Q: What does r2SCAN meta-GGA give for KNaSnF₆ [Pna2₁, #33] (remark: signs depend on the cell's orientation)?
A: The electro-optic tensor element r51 is -0.32 pm/V, the electro-optic tensor element r13 is 0.24 pm/V, the electro-optic tensor element r23 is 0.21 pm/V, the electro-optic tensor element r42 is 0.21 pm/V and the electro-optic tensor element r33 is 0.21 pm/V.

Q: What does r2SCAN meta-GGA give for CaCoSn₂ [Cmcm, #63]?
A: The Ca-site Vzz is -2.03 ×10²¹ V/m², the asymmetry parameter η of the Ca EFG tensor is 0.80, the absolute value of eQV_zz/h at the calcium nucleus is 2.01 MHz, the highest zero-field quadrupole resonance frequency of the Ca nuclei is 0.401 MHz, the Co-site Vzz is -4.14 ×10²¹ V/m² and the asymmetry parameter η of the Co EFG tensor is 0.53.

Task: estimate the DFT (PBEsol) result for the Baᵢ⁰ defect in CsBaIrH₆ [F-43m, #216] (supercell size: 72 atoms, reference: pure elements).
Answer: defect formation energy 1.8 eV

Q: What does r2SCAN meta-GGA give for Li₂PdAuCd₄ [P4/mmm, #123]?
A: The DOS at the Fermi level (SOC included) is 0.28 per eV per atom.